Computed values

Q: What does r²SCAN give for Co2AsP (P21/m)?
A: The mean Co Bader volume is 10.0 Å^3, the mean As Bader volume is 15.6 Å^3 and the mean P Bader volume is 13.7 Å^3.

Q: What does r²SCAN give for NiCaGe₃ (#65)?
A: The interband part of Im ε(ω) at a photon energy of 0.5 eV is 47, the interband part of Im ε(ω) at a photon energy of 0.75 eV is 26, the interband part of Im ε(ω) at a photon energy of 1 eV is 23, the interband part of Im ε(ω) at a photon energy of 1.25 eV is 19, the interband part of Im ε(ω) at a photon energy of 1.5 eV is 16 and the interband part of Im ε(ω) at a photon energy of 2 eV is 14.

Q: What does r²SCAN with hybrid band edges give for the amorphous AlLuO₃/GaN interface (remark: a learned potential made the glass)?
A: The valence band offset (barrier for holes from the semiconductor into the insulator) is 1.33 eV.

Task: estimate the HSE06 + SOC result for BiSb₃Te₆ (#160).
Answer: thermopower S (undoped, T = 300 K) 135 μV/K and thermopower S (undoped, T = 600 K) 78 μV/K

Q: What does r²SCAN give for an In substitutional on Sn next to an interstitial H atom in tetragonal rutile SnO₂?
A: The pair binding energy for In_Sn (q = -1) + Hᵢ (q = +1) -> (In_Sn–Hᵢ) (q = 0) (positive if bound) is 0.63 eV.

Task: estimate the r²SCAN result for the (0 0 1) surface of antipolar orthorhombic ZrO₂ (O-terminated, with O and Zr beneath, from the bulk band edges).
Answer: surface ionization potential 8.10 eV

Task: estimate the r²SCAN+U result for NiCr₃S₆O₂₄ (#146).
Answer: rigidity modulus 41.1 GPa, elastic modulus 101 GPa, negative ratio of transverse to axial strain 0.23, crystallographic density D_x 3.12 g/cm³, bulk modulus of elasticity 61.0 GPa and universal anisotropy index (5G_V/G_R + K_V/K_R − 6) 0.38

Task: estimate the r²SCAN+rVV10 result for AgYBaTe₂Se (#63).
Answer: average vibrational frequency of the silver atoms 85 cm-1, average vibrational frequency of the barium atoms 80 cm-1, average vibrational frequency of the yttrium atoms 124 cm-1, average vibrational frequency of the tellurium atoms 100 cm-1 and average vibrational frequency of the selenium atoms 135 cm-1

Q: What does r²SCAN give for FeMnTaGe (#216) (remark: signs depend on the cell's orientation)?
A: The lattice contribution to the linear electro-optic coefficient r41 is -0.22 pm/V.

Task: estimate the r²SCAN result for Li2Cd5O5 (C2/m).
Answer: E_form -1.29 eV per atom

Q: What does r²SCAN give for Hf5NbC6 (C2/m)?
A: The rigidity modulus is 205 GPa, the elastic modulus is 487 GPa, the negative ratio of transverse to axial strain is 0.19, the crystallographic density D_x is 11.9 g/cm³, the bulk modulus of elasticity is 258 GPa and the universal anisotropy index (5G_V/G_R + K_V/K_R − 6) is 0.01.

Q: What does r²SCAN give for CuMn₂Zr₃ (#123)?
A: The magnetization is 0.50 T and the Fermi-level spin polarization is -15 %.

Task: estimate the r²SCAN result for AgLaP₄O₁₂ (#14).
Answer: convex hull distance ΔE_hull 0.0 meV per atom, cohesive energy E_c 5.48 eV per atom and crystallographic density D_x 3.83 g/cm³

Q: What does PET-OMat-S (machine-learned potential) give for a Sn substitutional on Zn in AlZnFe₂ (#139) (1-in-9 replacement)?
A: The energy of substitution is 1.03 eV.

Task: estimate the HSE result for CdAuNi₂ (#123) (+1% [100] uniaxial strain, lateral dimensions fixed) (remark: without LO-TO splitting).
Answer: highest Γ-point phonon frequency 213 cm-1

Q: What does r²SCAN give for Bi₂CoTm₆ (#189)?
A: The atomic volume is 26.4 Å3/atom.